Simulation summary

Ru3RhAl4 (space group Pmmm) / MACE-MPA-0 (machine-learned potential) / formation energy per atom: -0.80 eV per atom
ruthenium monoboride (RuB) (space group P-6m2), at 300 K / r2SCAN meta-GGA / cubic anharmonic force as a percentage of the harmonic force at classical thermal displacements: 12 / percentage share of four-phonon interactions in the scattering of heat-conducting phonons: 3 / coherence contribution to lattice thermal conductivity in percent: 0.00
CaLaTi2O6 (space group P2) / r2SCAN+U / magnetization M: 0.00 Bohr magnetons per atom
La6Te4SO (space group C2/m), at 4 GPa / r2SCAN meta-GGA / lowest zone-center optical phonon frequency (negative if imaginary): 53.83 1/cm